First-principles data

tetragonal AuNiSn (space group I4/mmm, tetragonal), ε = +1.5% along [100], all other strain components zero; r2SCAN; mean distance to the nearest neighbour: 2.678 Å; shortest distance from Ni to its first shell of neighbours: 2.655 Å; longest distance from Ni to its first shell of neighbours: 2.894 Å
triclinic Mn₂O₅P (space group P-1, triclinic); HSE06; theoretical least direct gap: 2.39 eV
Mg3BN3 (space group P63/mmc), N vacancy, site 2c at 1/3 2/3 0.25, in the growth that favours it most; r2SCAN with HSE06 band edges (remark: further charges may be stable); formation energy with Fermi level in mid gap: 0.49 eV
orthorhombic BaS₄Tb₂ (space group Pnma, orthorhombic), N(S) center, 4c site (0.08, 0.25, 0.58); r2SCAN+rVV10 with HSE06 band edges (remark: further charges may be stable; 4f levels left out); transition level above valence band (+2/-1): 0.63 eV; transition level below conduction band (+2/-1): 1.95 eV
Mo3Co2N (space group P4132); r2SCAN; magnetisation: 0.47 T; spin polarisation at Fermi level: -53 %
monoclinic IrSiTe (space group P2₁/c, monoclinic); r2SCAN + spin-orbit coupling (remark: The undoped crystal's own electrons and holes change the coefficient by 10 μV/K or more up to 10¹⁸ per cm³ at 900 K, and the second set's often at heavier doping and lower temperature too. Those values hang on the gap, and on giving electrons and holes the same relaxation time. r2SCAN usually makes a gap too narrow. HSE06 gives these bands a gap of 1.51 eV); undoped Seebeck coefficient (best conducting, 600 K): 704 μV/K; undoped Seebeck coefficient (best conducting, 900 K): 452 μV/K; undoped Seebeck coefficient (second, 600 K): 295 μV/K; undoped Seebeck coefficient (second, 900 K): 229 μV/K; undoped Seebeck coefficient (third, 600 K): -254 μV/K; undoped Seebeck coefficient (third, 900 K): -127 μV/K
hexagonal CaH₆LuNa (space group P-6, hexagonal); r2SCAN; static dielectric constant: 11.9
SnGe4Te4Se (space group R3m); r2SCAN+rVV10; electrons per atom (filled shells, Sn 5s): 1.8; band centre from the valence band top (filled shells, Sn 5s): -6.28 eV; electrons per atom (filled shells, Sn 5p): 1.9; electrons per atom (filled shells, Ge 4s): 1.9; band centre from the valence band top (filled shells, Ge 4s): -7.51 eV; electrons per atom (filled shells, Ge 4p): 2.2
monoclinic CuInS₆Zr₂ (space group P2₁/m, monoclinic); r2SCAN+rVV10; bulk modulus: 47 GPa
hexagonal AlMgY (space group P-62m, hexagonal); HSE06 + spin-orbit coupling; undoped conductivity over relaxation time (300 K): 77 ×10¹⁸ per Ω m s; undoped conductivity over relaxation time (600 K): 77 ×10¹⁸ per Ω m s; undoped conductivity over relaxation time (900 K): 80 ×10¹⁸ per Ω m s
P63/mmc MoTe2(0001) on Amm2 La4O4Se3(110); r2SCAN+rVV10 with HSE06 band edges; valence offset (film less substrate): -0.189 eV; conduction offset (film less substrate): -1.21 eV
hexagonal AlC₂Ti₂V (space group P6₃mc, hexagonal); r2SCAN; resistivity at 300 K: 30.4 μΩ cm
tetragonal Ag₄Au₅Zn (space group P4/mmm, tetragonal); r2SCAN; unscreened plasma energy of free electrons: 8.18 eV; least unscreened plasma energy over polarisations: 7.59 eV; plasmonic quality −ε1/ε2 at 633 nm: 5.3; sunlight absorbed by an opaque piece: 16 %; daylight through a 10 nm film: 52 %; width of hyperbolic range: 0.00 eV
LaRuP2 (space group P21/m); r2SCAN; nearest neighbours (P–P): 2.32 Å; nearest neighbours (Ru–P): 2.32 Å; nearest neighbours (La–P): 2.89 Å
Ti8CoAl2 (space group Immm); r2SCAN; mean Bader charge (Ti): 0.66 e; mean Bader charge (Co): -2.37 e; mean Bader charge (Al): -1.46 e
orthorhombic O₉Pb₃Ti₂Zr (space group Pmm2, orthorhombic); r2SCAN; highest phonon frequency: 859 cm-1; highest longitudinal phonon frequency at gamma: 822 cm-1; mean phonon frequency: 297 cm-1; Debye temperature of the mean phonon frequency: 569 K; widest phonon gap: 0 cm-1; zero point energy: 55.2 meV/atom
hexagonal BrGdHN (space group P6₃mc, hexagonal); r2SCAN+rVV10; highest phonon frequency: 3396 cm-1; mean phonon frequency: 545 cm-1; Debye temperature of the mean phonon frequency: 1046 K; widest phonon gap: 2712 cm-1; zero point energy: 101.4 meV/atom; isochoric specific heat at 298 K: 0.297 J/(g K)
Ce2ONSe (space group P3m1); r2SCAN; interband ε2 (3 eV): 7.0; interband ε2 (5 eV): 4.5
amorphous Sn68In17W15 oxide; r2SCAN (remark: a learned potential made the glass); static dielectric constant: 16.221
(101) tetragonal CrIr₅V₄ surface (space group P4/mmm, tetragonal), d_slab = 10.7 Å; r2SCAN; surface energy: 2.92 J/m2
orthorhombic BaLiS₃Y (space group Cmcm, orthorhombic); r2SCAN; magnetic moment: 0.00 μB/atom
tetragonal EuP₂Ru₂ (space group I4/mmm, tetragonal); r2SCAN; quadrupole coupling size (Ru): 50.7 MHz; highest NQR line (Ru): 15.2 MHz; field gradient Vzz (P): 1.21 ×10²¹ V/m²; field gradient's asymmetry (P): 0.00
YAgS2 (space group P2/m); r2SCAN; elastic constant (C44): 33.2 GPa; elastic constant (C55): 11.1 GPa; elastic constant (C66): 7.2 GPa; elastic constant (C15): -15.5 GPa; elastic constant (C25): -9.9 GPa; elastic constant (C35): -8.9 GPa
tetragonal Co₈Ti (space group I4/mmm, tetragonal); r2SCAN; volume: 11.2 Å³/atom